Simulation summary

## W2O2IBr3 (space group P1)
r2SCAN+rVV10 results
cell volume: 179.2 Å³
number of atoms in the cell: 8

## SrCaAu2Si2 (space group P-3m1)
OFR2 results
volume of the conventional unit cell (6 atoms): 136.8 Å³

## Hf5BSb3 (space group P6_3/mcm)
r²SCAN results
unit cell volume: 348.5 Å³
number of formula units Z: 2

## MgTiN2 (space group R-3m)
r²SCAN results
conventional cell volume (hexagonal axes): 117.2 Å³
number of atoms in the cell: 12

## CoC4N3 (space group R-3c)
r²SCAN results
unit cell volume (hexagonal axes): 518.4 Å³
number of formula units Z: 6

## MgZrNi2 (space group P4/mmm)
GAM results
unit cell volume: 64.01 Å³
number of formula units Z: 1

## Cs2CrO3 (space group C2/m)
r2SCAN+U results
conventional cell volume: 530.9 Å³
number of atoms in the cell: 24

## La3Y3Ta2O14 (space group Pm)
SevenNet-0 (machine-learned potential) results
unit cell volume (22 atoms): 316.0 Å³
volume per atom: 14.36 Å³

## PbSnCS (space group R3m)
rev-vdW-DF2 results
conventional cell volume (hexagonal axes): 291.6 Å³
number of atoms in the cell: 12

## Li5InO4 (space group P2/m)
SevenNet-l3i5 (machine-learned potential) results
unit cell volume: 95.39 Å³
number of formula units Z: 1
volume per atom: 9.539 Å³

## K2MoSi3O9 (space group P-1)
r2SCAN+U results
cell volume (30 atoms): 410.1 Å³

## Si6CSn4Ge (space group P1)
PBEsol results
unit cell volume: 266.8 Å³
number of atoms in the cell: 12

## AgBi2Te4 (space group R-3m)
r²SCAN results
volume of the unit cell (hexagonal axes): 1476 Å³
number of formula units Z: 6

## SrRu2Ga5 (space group C2/m)
r²SCAN results
unit cell volume: 297.4 Å³
number of atoms in the cell: 16

## PdCuSn2 (space group P-3m1)
PBE results
cell volume V (Z = 1): 81.20 Å³

## ZrNb13N (space group P4/mmm)
r²SCAN results
unit cell volume: 776.7 Å³
number of atoms in the cell: 45

## K2Cu2PaSe4 (space group C2/m)
r2SCAN+rVV10 results
unit-cell volume (18 atoms): 446.4 Å³

## RbSc15O4 (space group P-6m2)
r²SCAN results
unit cell volume (20 atoms): 398.6 Å³

## Ge2SbAsTe5 (space group P3m1)
rev-vdW-DF2 results
conventional cell volume: 259.6 Å³
number of formula units Z: 1

## Na2Si2O5 (sodium disilicate) (space group P2/c)
r2SCAN+rVV10 results
unit cell volume: 250.0 Å³
number of formula units Z: 2
volume per atom: 13.89 Å³

## Mg5O4(OH)F (space group P-3m1)
r2SCAN+rVV10 results
unit cell volume (Z = 4): 446.9 Å³

## Sr8PdN4 (space group R-3m)
r2SCAN+rVV10 results
conventional cell volume (hexagonal axes, 39 atoms): 1076 Å³

## RbBe2F5 (space group C2)
PET-MAD-S 1.6+D3(BJ) (machine-learned potential) results
cell volume V (16 atoms): 216.7 Å³

## MgZnS2 (space group Pna2_1)
HSEsol results
cell volume: 333.1 Å³
number of formula units Z: 4

## Ir4PdPtNi2Si8 (space group Cm)
SevenNet-l3i5 (machine-learned potential) results
volume of the conventional unit cell (Z = 2): 453.7 Å³

## (PH3)(HF)2 (space group P1)
r2SCAN+D4 results
cell volume V: 95.76 Å³
number of formula units Z: 1
volume per atom: 11.97 Å³

## Ag7In (space group Fm-3m)
SCAN+rVV10 results
unit-cell volume (32 atoms): 552.4 Å³

## InAlS2 (space group C2)
PET-MAD-S 1.6 (machine-learned potential) results
remark: doubtful: it relaxed to a cell whose proportions differ from the given one's by over 8%
cell volume V: 406.5 Å³
number of atoms in the cell: 16

## RaRhCuH6 (space group P6_3/m)
r²SCAN results
cell volume (Z = 6): 619.4 Å³
volume per atom: 11.47 Å³

## Hf3Sn2C2 (space group R-3m)
r²SCAN results
volume of the unit cell (hexagonal axes, 21 atoms): 358.3 Å³

## NbMoAl2 (space group P4mm)
HSE06 results
volume of the unit cell (4 atoms): 64.75 Å³

## K3RbCl4 (space group Cmmm)
r2SCAN+D4 results
volume of the unit cell (16 atoms): 512.9 Å³